compound, space group, method, result
B₄La₂Ru₅, Fmmm, DFT-r2SCAN, unit cell volume 632.3 Å³; number of formula units Z 4
Bi₂Pd₃Pt₃Si, P6̄2m, DFT (LDA), unit-cell volume 153.1 Å³; number of atoms in the cell 9
AlZn, Cm, DFT-r2SCAN, cell volume (12 atoms) 183.2 Å³; volume per atom 15.27 Å³
O₃VZn, Cmcm, DFT-r2SCAN, unit cell volume 278.0 Å³; number of formula units Z 4; volume per atom 13.90 Å³
CdBeTe2, I-42d, r2SCAN+rVV10, volume of the unit cell (16 atoms) 444.0 Å³
MnSi₆V₂, C222, DFT-r2SCAN, volume of the conventional unit cell 217.8 Å³; number of atoms in the cell 18
SnGeO4, P-421m, rigid-ion Morse (force field), unit cell volume 127.6 Å³; number of formula units Z 2
B₂O₃, Pbcn, DFT-r2SCAN, cell volume V (20 atoms) 149.6 Å³